Simulation summary

According to r2SCAN+rVV10 with HSE06 band edges, Li replacing Cd in HgCd2Se3 (No. 9) (Wyckoff position 4a at (0.0, 0.25, 0.5), chemical potentials most favourable to the defect) has a formation energy with Fermi level in mid gap of 0.45 eV.
According to r2SCAN with HSE06 band edges, a Cd-site vacancy in HgCdO2 (No. 166) (at the chemical potentials of the host's decomposition phases) (remark: further charges may be stable) has a formation energy with Fermi level in mid gap of 4.63 eV.
At the r2SCAN with HSE06 band edges level, Li replacing Sr in α-NaFeO2-type SrHfN2 (No. 166) (growth conditions giving the lowest defect formation energy) shows a formation energy with Fermi level in mid gap of 0.79 eV.
According to r2SCAN+rVV10 with HSE06 band edges, Mg on Hg's site in MgHg2S3 (Cmc21) (in the growth that favours it most) has a formation energy with Fermi level in mid gap of -0.03 eV.
At the r2SCAN+rVV10 with HSE06 band edges level, interstitial Ga in Ga2Te3 (Cc) (in the growth that favours it most) shows a formation energy with Fermi level in mid gap of 1.83 eV.
At the r2SCAN+rVV10 with HSE06 band edges level, a Sn-site vacancy in Pb3SnTe4 (No. 123) (growth conditions giving the lowest defect formation energy) shows a formation energy with Fermi level in mid gap of -0.36 eV.
According to r2SCAN with HSE06 band edges, Be replacing B in monoclinic Li3BN2 (growth conditions giving the lowest defect formation energy) has a formation energy with Fermi level in mid gap of 1.06 eV.
According to r2SCAN+rVV10 with HSE06 band edges, the Cd self-interstitial in CdZnTe2 (No. 160) (growth conditions giving the lowest defect formation energy) (remark: further charges may be stable) has a formation energy with Fermi level in mid gap of 1.58 eV.
At the r2SCAN with HSE06 band edges level, F replacing O in SrY2Si3O10 (No. 2) (Wyckoff 2i, x = 0.03, y = 0.71, z = 0.04, growth conditions giving the defect its lowest formation energy) shows a formation energy with Fermi level in mid gap of 0.09 eV.
At the r2SCAN+rVV10 with HSE06 band edges level, Sb replacing Sn in ilmenite-type TiSnO3 (growth conditions giving the lowest defect formation energy) (remark: further charges may be stable) shows a formation energy with Fermi level in mid gap of 1.04 eV.
According to r2SCAN+rVV10 with HSE06 band edges, S replacing Se in GaSe2 (No. 1) (Wyckoff position 1a at (0.84, 0.42, 0.97), chemical potentials most favourable to the defect) has a formation energy with Fermi level in mid gap of 0.06 eV.
At the r2SCAN with HSE06 band edges level, Ta on Cd's site in Ba3CdTa2O9 (P-3m1) (in the growth that favours it most) (remark: further charges may be stable) shows a formation energy with Fermi level in mid gap of -2.09 eV.